First-principles data

crystal; space group; method; remark; result
CaBaTe₄; P4/nbm, #125; r2SCAN+rVV10 shifted to the HSE06 gap; -; "calculated absorption onset relative to the band gap 1.09 eV; energy at which direct absorption first reaches 10 per micrometre 2.16 eV; direct-transition absorption coefficient α(589 nm) 8.2 per μm; ideal PCE at 0.5 μm absorber thickness (direct transitions only) 8.3 %"
Sn₂GaMn₆Si₃; Cmmm, #65; MACE-MPA-0 (machine-learned potential); doubtful: the cell and its end members may not have kept one structure; ΔE_mix vs. P4/mmm Mn₂GaSi and P4/mmm Mn₂SnSi 4.371 meV atom⁻¹